First-principles data

cubic HfScZnGa (space group F-43m, No. 216); LDA; cell volume 272.2 Å³; number of formula units Z 4; volume per atom 17.01 Å³